Calculated properties

In2Ir5Sn5 [I4mm] / DFT-r2SCAN / R(450 nm) 45 % / R(550 nm) 44 % / R(633 nm) 44 % / R(650 nm) 44 %
HfLaSn3 [P6_3/mmc] / DFT-r2SCAN / R(450 nm) 51 % / R(550 nm) 57 % / R(633 nm) 57 % / R(650 nm) 56 %
MnMoP2Sr [I-4m2] / DFT-r2SCAN / R(450 nm) 39 % / R(550 nm) 41 % / R(633 nm) 45 % / R(650 nm) 44 %
MgNi2In2 [P21/m] / DFT-r2SCAN / R(450 nm) 47 % / R(550 nm) 46 % / R(633 nm) 43 % / R(650 nm) 43 %
AsTiZr [I4/mmm] / DFT-r2SCAN / R(450 nm) 50 % / R(550 nm) 50 % / R(633 nm) 52 % / R(650 nm) 53 %
CaYRhGa [Amm2] / DFT-r2SCAN / R(450 nm) 49 % / R(550 nm) 59 % / R(633 nm) 59 % / R(650 nm) 60 %
NbRh [P2/m] / DFT-r2SCAN / R(450 nm) 57 % / R(550 nm) 59 % / R(633 nm) 62 % / R(650 nm) 62 %
BaGe3Pt3 [Pm-3n] / DFT-r2SCAN / R(450 nm) 56 % / R(550 nm) 58 % / R(633 nm) 62 % / R(650 nm) 65 %
GaGe2Ta5 [I4/mcm] / DFT-r2SCAN / R(450 nm) 45 % / R(550 nm) 50 % / R(633 nm) 51 % / R(650 nm) 51 %
Al2Ba2LaP4 [C2/m] / r2SCAN+rVV10 / R(450 nm) 32 % / R(550 nm) 30 % / R(633 nm) 28 % / R(650 nm) 27 %
InMgSc6 [P4/mmm] / DFT-r2SCAN / R(450 nm) 40 % / R(550 nm) 49 % / R(633 nm) 58 % / R(650 nm) 58 %
PdIn4Ga [I41/amd] / DFT-r2SCAN / R(450 nm) 78 % / R(550 nm) 75 % / R(633 nm) 74 % / R(650 nm) 74 %
AsHf3N [Cmcm] / DFT-r2SCAN / R(450 nm) 48 % / R(550 nm) 52 % / R(633 nm) 55 % / R(650 nm) 56 %
ScAuAs2 [P4/nmm] / DFT-r2SCAN / R(450 nm) 53 % / R(550 nm) 52 % / R(633 nm) 57 % / R(650 nm) 58 %
Pd6AlSn [P4/mmm] / DFT-r2SCAN / R(450 nm) 64 % / R(550 nm) 66 % / R(633 nm) 64 % / R(650 nm) 63 %
MnTiVW [F-43m] / DFT-r2SCAN / R(450 nm) 58 % / R(550 nm) 61 % / R(633 nm) 58 % / R(650 nm) 57 %